Q: What does AMSET without the carriers' screening of phonons (r2SCAN's bands fitted to HSE06's, with spin-orbit coupling) give for CsNbWTe4 (Pbcm) (temperature: 600, bands: hse06, carriers: holes, doping: 19)?
A: The Seebeck coefficient with 10¹⁹ holes per cm³ at 600 K by AMSET is 348 μV/K, the peak power factor with holes at 600 K by AMSET is 7.2 μW/(cm K²), the peak power factor with holes at 600 K by AMSET along the best axis is 11.2 μW/(cm K²), the ratio of the best axis's peak power factor with holes at 600 K by AMSET to the worst axis's at that doping is 552.6 and the peak figure of merit with holes at 600 K for an assumed lattice is 0.37.